DFT results

Task: estimate the r²SCAN result for L10 MnIr (P4/mmm, no. 123).
Answer: mean linear expansion coefficient α at 1000 K 10.2 10⁻⁶/K and mean linear expansion coefficient α at 1300 K 10.4 10⁻⁶/K

Task: estimate the r²SCAN result for A15 V₃Ir.
Answer: mean linear expansion coefficient α at 100 K 3.1 10⁻⁶/K, mean linear expansion coefficient α at 200 K 5.4 10⁻⁶/K, mean linear expansion coefficient α at 300 K 6.1 10⁻⁶/K, mean linear expansion coefficient α at 400 K 6.4 10⁻⁶/K, mean linear expansion coefficient α at 500 K 6.5 10⁻⁶/K and mean linear expansion coefficient α at 700 K 6.6 10⁻⁶/K

Q: What does r²SCAN give for Ca₂YW₂O₈(AsO₄) (I4₁/a, no. 88)?
A: The mean linear expansion coefficient α at 1000 K is 12.8 10⁻⁶/K.

Task: estimate the r²SCAN result for wurtzite GaAs (P6₃mc, no. 186).
Answer: mean linear expansion coefficient α at 100 K 2.9 10⁻⁶/K, mean linear expansion coefficient α at 200 K 5.7 10⁻⁶/K, mean linear expansion coefficient α at 300 K 6.5 10⁻⁶/K, mean linear expansion coefficient α at 400 K 6.8 10⁻⁶/K, mean linear expansion coefficient α at 500 K 7.0 10⁻⁶/K and mean linear expansion coefficient α at 700 K 7.1 10⁻⁶/K
In the lab, GaAs (zincblende, F-43m) shows a linear thermal expansion coefficient of 5.74 10⁻⁶/K (293 K).

Q: What does r²SCAN give for rhombohedral Ca3SiO5 (R3m)?
A: The mean linear expansion coefficient α at 1000 K is 10.8 10⁻⁶/K and the mean linear expansion coefficient α at 1300 K is 10.9 10⁻⁶/K.